First-principles data

Calculations on the (112) surface of Mn3CuAl4 (Pmmm) with r²SCAN yield an adsorption energy of whole N2 in r2SCAN of -0.25 eV.

With r²SCAN, we obtain for CuTaO3 (C2/m) (at 600 K) a frequency below which heat is carried in 100 nm grains (50%) of 40 cm-1 and a frequency below which heat is carried in 100 nm grains (90%) of 256 cm-1.

With r²SCAN, we obtain for Y2NiPd3Al4 (P-4m2) a states at the Fermi level of 0.67 per eV per atom.

With r²SCAN, we obtain for AlGe7 (P-43m) a density of 4.79 g/cm³, an energy above competing phases of 59 meV/atom, a cohesive energy of 3.78 eV/atom and a states at Fermi level of 0.30 per eV per atom.